Calculated properties

r²SCAN run on KLa(SO4)2·H2O (space group P3_221, trigonal) finished: distance to the next conduction band = 0.00 eV, hole mass = 12 m_e, hole density of states mass = 16 m_e, effective density of valence states at 300 K = 1.7e+21 per cm³, distance to the next valence band = 0.00 eV